Simulation summary

| compound | space group | functional | result |
|---|---|---|---|
| cubic Rh2Th | Fd-3m | r²SCAN | unit cell volume (Z = 8) 442.0 Å³ |
| monoclinic Cd2K2O3 | P2_1/c | r²SCAN | unit cell volume (Z = 2) 254.4 Å³ |
| rhombohedral Ba3NaO6Sb | R-3c | r²SCAN | unit cell volume (hexagonal axes) 1095 Å³; number of atoms in the cell 66 |
| orthorhombic BrCl3Fr3K | Amm2 | r²SCAN | unit cell volume (Z = 2) 694.5 Å³ |
| monoclinic Ga3S3Sb | Cm | LDA | unit cell volume (Z = 2) 333.2 Å³ |
| Fe3Sc2Ga3Se12 | P63 | r²SCAN | unit cell volume (40 atoms) 1004 Å³; volume per atom 25.11 Å³ |
| orthorhombic O3SrZr | Cmcm | rigid-ion Morse (force field) | unit cell volume (Z = 8) 563.0 Å³; volume per atom 14.08 Å³ |
| AgAlTe2 | R-3m | r²SCAN+D3(BJ)-ATM | unit cell volume (hexagonal axes) 353.9 Å³; number of formula units Z 3 |
| triclinic F16TeW3 | P1 | r²SCAN+rVV10 | unit cell volume 317.0 Å³; number of formula units Z 1 |
| tetragonal O4SiSn | P-42_1m | GGA-PBE | unit cell volume 122.4 Å³; number of atoms in the cell 12 |
| monoclinic La2N2V | C2/m | r²SCAN | unit cell volume 353.2 Å³; number of formula units Z 4 |
| NaCeAu2P2 | P-3m1 | r²SCAN | unit cell volume 126.7 Å³; number of formula units Z 1 |
| NaAlSnSe4 | I-4 | PET-OMat-S (machine-learned potential) | unit cell volume (Z = 2) 433.6 Å³ |
| tetragonal Al4As4InSb | I-4m2 | SCAN | unit cell volume 501.2 Å³; number of atoms in the cell 20 |
| triclinic Cu2O3Zr | P-1 | r²SCAN | unit cell volume (72 atoms) 902.2 Å³ |
| cubic AuGa12Y4 | Im-3m | r²SCAN | unit cell volume 641.6 Å³; number of atoms in the cell 34; volume per atom 18.87 Å³ |